DFT results

Ac2TiN3H in Immm was studied in HSE06, where its calculated electronic band gap equals 0.9 eV.
Within r²SCAN+rVV10, C19H16N2O4 in P1 is found to have an a-axis hole effective mass of 2.2 m_e.
A (10-12)-oriented surface of HfZrAg2Ga2 in P-6m2 was studied in RPBE, where its nitrogen adsorption energy calculated with the RPBE functional equals -1.90 eV.
K3AlBr6 in Cmc21 was studied in r²SCAN+rVV10, where its number of electrons in occupied 3p states per K atom equals 6.0, its barycentre of the filled part of the K 3p band referenced to the valence band edge E_v equals -12.33 eV, its number of electrons in occupied 3p states per Al atom equals 1.5, its number of electrons in occupied 4p states per Br atom equals 5.6 and its barycentre of the filled part of the Br 4p band referenced to the valence band edge E_v equals -1.85 eV.
A vacancy on the H sublattice in C6H4N4O3Zn in P21/c (4e (0.47, 0.63, 0.23)) was studied in HSE06 (remark: further charges may be stable), where its E(+/0) - E_VBM equals 2.49 eV, its E_CBM - E(+/0) equals 1.73 eV, its E(0/-) - E_VBM equals 2.70 eV and its E_CBM - E(0/-) equals 1.52 eV.
Within HSE06, Se on the As site in Ba3Si2As4 in C2/c (site (0.24, 0.43, 0.25), multiplicity 8, Wyckoff letter f) is found to have an E(+/0) - E_VBM of 1.31 eV and an E_CBM - E(+/0) of 0.02 eV.
Within r²SCAN + SOC, electrons in KCd(NO2)3 in R3 (remark: The electrons are so heavy that they may hop rather than move in bands, which the calculation assumes) is found to have a Seebeck coefficient (1e+18 cm⁻³ doping, 600 K) of -864 uV/K, a Seebeck coefficient (1e+19 cm⁻³ doping, 600 K) of -665 uV/K, a Seebeck coefficient (1e+20 cm⁻³ doping, 600 K) of -467 uV/K and a Seebeck coefficient (1e+21 cm⁻³ doping, 600 K) of -267 uV/K.
Within r²SCAN, Sr5Zn3 in P4/mmm is found to have an interband ε_2 at 0.5 eV of 56, an interband ε_2 at 0.75 eV of 32, an interband ε_2 at 1 eV of 20, an interband ε_2 at 1.25 eV of 15, an interband ε_2 at 1.5 eV of 15 and an interband ε_2 at 2 eV of 7.0.
RbCuI2Br6 in P-1 was studied in r²SCAN+rVV10, where its electron effective mass along a direction 2° from [10−1] equals 0.57 m_e, its effective mass of electrons at an angle of 15° to the crystallographic b axis equals 1.9 m_e and its electron effective mass along a direction 25° from [111] equals 14 m_e.
Within r²SCAN+rVV10 with HSE06 band edges, P42/mnm TiO2 (100) on P63/mmc MoTe2 (0001) is found to have a VBO (TiO2 relative to MoTe2) of -2.69 eV and a CBO (TiO2 relative to MoTe2) of -0.53 eV.
The (101) surface of AgNb3O8 in Ibam (ending in half a plane of O over 2 O, from the bulk band edges) was studied in HSE06, where its surface ionization energy equals 7.8 eV.
Ba4CuAu3 in P-6m2 was studied in HSE06, where its formation energy from the elements equals -0.5 eV per atom.
Within r²SCAN, SrZnInGa2 in Imm2 is found to have a shear modulus μ of 34.8 GPa, a Young's modulus of 86.1 GPa, a Poisson's ratio σ of 0.24, a calculated density of 6.10 g/cc, an incompressibility K of 54.2 GPa and a universal elastic anisotropy index of 0.07.
Within r²SCAN+rVV10, the interface between Ni (001) and OsO2 (101) is found to have a work of interfacial separation per unit area of 2.92 J m-2, a work of adhesion (capped at twice the metal surface energy) of 2.92 J m-2, a contact angle of 90 ° and an equilibrium interface separation d_eq of 1.47 Å.
Within r²SCAN, benitoite-type BaTiGe3O9 (remark: signs depend on the cell's orientation) is found to have a piezoelectric matrix element e22 (stress-charge form) of -0.11 C/m2.
Ra3U2N6 in I4/mmm was studied in r²SCAN, where its formation energy from the elements equals -1.1 eV per atom.